Calculated properties

Formula  Symmetry  System  Theory  Remark  Result  measured
monoclinic copper gold germanide (Cu6Au3Ge)  P2_1/m  -  r2SCAN  -  cell volume per atom 14 Å³/atom  -
rhombohedral caesium hexafluoroarsenate (CsAsF6)  R-3  -  r2SCAN  -  root-mean-square displacement of cesium along the c axis at 298 K 0.212 Å; √⟨u_⊥c²⟩ of Cs at 298 K 0.166 Å; root-mean-square displacement of arsenic along the c axis at 298 K 0.206 Å; √⟨u_⊥c²⟩ of As at 298 K 0.140 Å; root-mean-square displacement of fluorine along the c axis at 298 K 0.250 Å; √⟨u_⊥c²⟩ of F at 298 K 0.197 Å  -
SrCa2O3  Immm  -  r2SCAN+U ΔSCF, scaled to measurement  -  estimated E_abs (Ce³⁺, lowest 4f→5d) 2.48 eV  -
trigonal Ga3Al2BAs6  P3m1  -0.8% biaxial strain parallel to (0001)  GFN1-xTB (tight binding)  -  minimum optical phonon frequency ω_min at the Γ point (imaginary modes negative) 31.29 cm-1  -
monoclinic copper difluoride  -  -  r2SCAN  -  phonon free energy Fph(50 K) 50 meV per atom; phonon free energy Fph(100 K) 48 meV per atom; phonon free energy Fph(200 K) 36 meV per atom; phonon free energy Fph(298 K) 14 meV per atom; phonon free energy Fph(600 K) -90 meV per atom; phonon free energy Fph(1000 K) -285 meV per atom  -
hexagonal ordered W0.875Mo0.125Se2  P-6m2  rhenium substitutional on molybdenum  r2SCAN+rVV10 with HSE06 band edges  -  no. of unpaired e⁻ (charge +1) 0.00; no. of unpaired e⁻ (charge 0) 1; no. of unpaired e⁻ (charge -1) 0.00  -
monoclinic Zr2O3(TeO3)  P2_1  -  r2SCAN  without LO-TO splitting  maximum zone-center phonon frequency (no LO-TO splitting) 763 cm-1  -
GaAl4N5  I-4  +1% uniaxial strain along [110]  GW (G0W0 from r2SCAN)  -  calculated E_gap 4.8 eV  -
L12 PdPt3  -  -  r2SCAN  -  elastic constant C11 297 GPa; elastic constant C12 212 GPa; elastic constant C44 76.2 GPa  -
orthorhombic Ba6Mn5OS15  C222_1  -  r2SCAN  -  n-type DOS effective mass 3.4 m_e; conduction-band effective DOS at 300 K 1.6e+20 cm^-3; ΔE to next CB (same spin) 0.00 eV; effective hole mass 1.5 m_e; mh* (DOS) 3.1 m_e; effective density of states for holes at T = 300 K 1.4e+20 cm^-3  -
Rb3CePa2Te6  C2/m  -  r2SCAN+rVV10  -  local magnetic moment on Ce 1.21 μB; local magnetic moment on Pa 1.50 μB  -
tetragonal Mg-Hf-Ti-Rh compound Mg2HfTiRh4  P4/mmm  -  r2SCAN  -  interband imaginary permittivity ε″ at 0.5 eV 90; interband imaginary permittivity ε″ at 0.75 eV 72; interband imaginary permittivity ε″ at 1 eV 55; interband imaginary permittivity ε″ at 1.25 eV 35; interband imaginary permittivity ε″ at 1.5 eV 25; interband imaginary permittivity ε″ at 2 eV 10  -
La2CuAu4Al3  P-4m2  -  r2SCAN  -  elastic constant C11 151 GPa; elastic constant C12 59.3 GPa; elastic constant C13 90.7 GPa; elastic constant C33 137 GPa; elastic constant C44 30.7 GPa; elastic constant C66 13.1 GPa  -
TiCoSi  P-62m  -1.2% uniaxial strain along [11-20]  rev-vdW-DF2  -  N(E) within ~0.2 eV of EF 0.677 states/eV per atom  -
orthorhombic strontium tin oxide  Pnma  iron substitutional on tin, site fraction 1/8  r2SCAN+rVV10  -  calculated maximum bandgap in the neighbourhood of the Fermi energy 0.838 eV; calculated energy of the lowest unoccupied state relative to the highest occupied state 0.324 eV  SrSnO3 (Pnma): optical gap = 3.88 eV (298 K, direct allowed, undoped sample, UV-visible absorption)
CuGaAl2  Cmcm  -  r2SCAN  -  color coordinate L* 92; a* 0.00; colour coordinate b* 0.00; metric chroma C*ab 0.00  -
Cs2TiF6  P-3m1  -  r2SCAN  -  E_f -3.5 eV/atom  -
orthorhombic Mg-Au-Sn compound MgAu8Sn2  Immm  -  r2SCAN  -  cell volume per atom 19 Å³/atom  -
rhombohedral silver(I) triflate (AgCSO3F3)  R-3  holes in the valence band  HSE06 + SOC  -  Seebeck coefficient S at T = 600 K and doping concentration 1e+18 cm⁻³ 737 uV/K; Seebeck coefficient S at T = 600 K and doping concentration 1e+19 cm⁻³ 539 uV/K; Seebeck coefficient S at T = 600 K and doping concentration 1e+20 cm⁻³ 341 uV/K; Seebeck coefficient S at T = 600 K and doping concentration 1e+21 cm⁻³ 142 uV/K  -
stannite CuMn2InSe4  -  -  r2SCAN+rVV10  -  E_f -0.7 eV/atom  -
Sc6Ni16Ga7  Fm-3m  -  r2SCAN  -  avg. Bader charge (Sc) 1.55 e; avg. Bader charge (Ni) -0.58 e; avg. Bader charge (Ga) -0.01 e  -
cubic Mg-Ta-Os-Al compound MgTaOsAl  F-43m  -  r2SCAN  -  n-type DOS effective mass 0.80 m_e; conduction-band effective DOS at 300 K 1.8e+19 cm^-3; energy distance from the lowest conduction band to the next 1.18 eV; effective hole mass 0.57 m_e; mh* (DOS) 2.5 m_e; effective density of states for holes at T = 300 K 9.7e+19 cm^-3  -
triclinic C4H14N2O16Se6Zn2  P-1  -  r2SCAN+rVV10 shifted to the HSE06 gap  -  long-wavelength refractive index 1.80; optical dielectric constant 3.25; n at 589 nm 1.83; double refraction at long wavelengths 0.094; double refraction for 589 nm light 0.103; Abbe number 39  -
hexagonal strontium aluminum silicide (SrAlSi)  P-6m2  -  r2SCAN  -  second-largest principal plasma energy ħω_p as a fraction of the largest 1; planar-surface αs 58 %; light transmittance τv of a layer of thickness 10 nm under daylight illumination 42 %; quasi-static Q_LSPR (−ε1/ε2) at 800 nm 0.00; 800 nm reflectivity 32 %; reflectance contrast between polarisations at 800 nm 20 points  -
ScNb2Fe9  R-3m  -  r2SCAN + SOC  -  orbital magnetic moment of scandium with spins along c -0.004 μB; orbital magnetic moment of niobium with spins along c -0.021 μB; scandium orbital moment m_orb for S ∥ a -0.001 μB; niobium orbital moment m_orb for S ∥ a -0.021 μB  -
monoclinic Rb4N2Br3  C2/c  -  r2SCAN+rVV10  -  E_above_hull 51 meV per atom; cohesive energy Ec 3.28 eV/atom; crystal density 3.25 g/cc  -
orthorhombic rhodium bromide (RhBr3)  Pnma  (031) face  r2SCAN+U+rVV10  -  surface energy 0.1 J m-2  -
V4WMn3  P4/mmm  -  r2SCAN  -  maximum integrated spin magnetization within an atomic sphere 2.74 μB  -
tetragonal yttrium tantalum nitride (Y3Ta2N6)  I4/mmm  -  r2SCAN  -  unscreened Drude plasma frequency ħω_p 3.18 eV; minimum unscreened ħω_p over polarizations 0.42 eV; first (lowest) plasmon energy 1.38 eV; width of the transparent window on the high-energy side of the plasmon 1.10 eV; total solar absorptance of an opaque surface 67 %; T_lum (film thickness 10 nm) 76 %  -
(C4H8N10)Cl2·2H2O  P-1  -  r2SCAN+rVV10  -  Bader volume averaged over C sites 6.4 Å3; Bader volume averaged over H sites 2.7 Å3; Bader volume averaged over O sites 19.0 Å3; Bader volume averaged over N sites 13.0 Å3; Bader volume averaged over Cl sites 31.5 Å3  -
Mg6SnO8  Fm-3m  holes  HSE06 + SOC  -  peak thermoelectric power factor per relaxation time at 300 K 30 ×10¹⁰ W/(m K² s); peak thermoelectric power factor per relaxation time at 600 K 39 ×10¹⁰ W/(m K² s); peak thermoelectric power factor per relaxation time at 900 K 42 ×10¹⁰ W/(m K² s)  -
K2CeTbTe4  P2/m  -  HSE06  4f levels left out  calculated minimum direct energy gap 2.04 eV  -